First-principles data

Compound; Symmetry; Theory; Result
CsSrTaSe4; P21/m, #11; r²SCAN+rVV10; formation energy -1.51 eV atom⁻¹
C8H12CdN6O4S2; P21/c, #14; r²SCAN+rVV10; energy separation ΔE to the next valence band 0.00 eV